Calculated properties

Q: What does r2SCAN give for Hf3TiN4 (Pm-3m, no. 221)?
A: The calculated band-gap energy is 0.00 eV.